* Ba2Au3 (R-3m, No. 166): HSE volume of the conventional unit cell (hexagonal axes) 491.5 Å³, number of formula units Z 3
* YPtSb (F-43m): HSE cell volume (Z = 4) 282.8 Å³
* BaMgO2 (P4/nmm): optB88-vdW cell volume 121.3 Å³, number of atoms in the cell 8
* rock salt titanium(IV) carbide (Fm-3m, No. 225): SevenNet-0 (machine-learned potential) unit cell volume 81.48 Å³, number of formula units Z 4
* CoPt2Ni2 (R3m, No. 160): GGA-PBEsol unit cell volume (hexagonal axes, 15 atoms) 188.7 Å³
* GaSeF (C2/m, No. 12): LDA unit-cell volume 216.7 Å³, number of atoms in the cell 12
* WMo3N4 (C2/m, No. 12): GGA-PBE unit cell volume 161.6 Å³, number of formula units Z 2, volume per atom 10.10 Å³
* SrO2 (strontium dioxide) (C2/c, No. 15): HSE unit cell volume 182.9 Å³, number of formula units Z 4
* epsilon-HfH2 (I4/mmm): rev-vdW-DF2 volume of the conventional unit cell 51.78 Å³, number of atoms in the cell 6, volume per atom 8.630 Å³
* Sr2Rh6P5 (I4/mmm, No. 139): r²SCAN unit cell volume (Z = 2) 451.9 Å³, volume per atom 17.38 Å³
* rock salt scandium monosulphide: PW91 volume of the conventional unit cell (8 atoms) 141.7 Å³
* YTi2O5 (Cc, No. 9): r2SCAN+U cell volume 386.2 Å³, number of formula units Z 4
* NaLiBa2H6 (P4/mmm, No. 123): r²SCAN unit cell volume 140.2 Å³, number of atoms in the cell 10
* MgAs2O6 (C2/m): PET-OMat-S (machine-learned potential) unit cell volume 235.9 Å³, number of atoms in the cell 18
* RbGeI2Cl (Cm, No. 8): r2SCAN+rVV10 unit cell volume (Z = 2) 371.4 Å³
* NiSbSe (P213): r²SCAN unit cell volume 227.2 Å³, number of formula units Z 4, volume per atom 18.93 Å³